{"compound": "Sr2CuO4", "space_group": "I4/mmm", "method": "PBEsol+DMFT", "electronic specific heat coefficient Cel/T [mJ/(mol K²)]": 2.030}
{"compound": "Sc3Ru2PdIn3", "space_group": "P-62m", "method": "PBEsol+DMFT", "electronic specific heat coefficient Cel/T [mJ/(mol K²)]": 18.774}